DFT results

1. La2Ni4AlSn3 (P-4m2): DFT-r2SCAN energy above hull (E_hull) 63 meV per atom, energy of cohesion 4.56 eV per atom, N(EF) 0.70 per eV per atom, γ_bare 16.6 mJ/(mol K²), D_calc 7.56 g/cm^3, formation energy per atom including spin-orbit coupling -0.573 eV per atom